DFT results

Y2SeS (R3m); r2SCAN meta-GGA; plasmonic quality factor −ε1/ε2 at 633 nm 0.70; solar absorptivity of the opaque material 47 %; visible light transmission (VLT) through a 10 nm film 51 %; spectral extent of optical hyperbolicity 0.00 eV; mean imaginary dielectric constant ε₂ due to interband transitions at wavelengths of 800 to 2500 nm 33
Sn3Te2S (Immm); r²SCAN+rVV10; plasmonic quality factor −ε1/ε2 at 633 nm 0.02; solar absorptivity of the opaque material 35 %; visible light transmission (VLT) through a 10 nm film 10 %; spectral extent of optical hyperbolicity 0.00 eV; mean imaginary dielectric constant ε₂ due to interband transitions at wavelengths of 800 to 2500 nm 35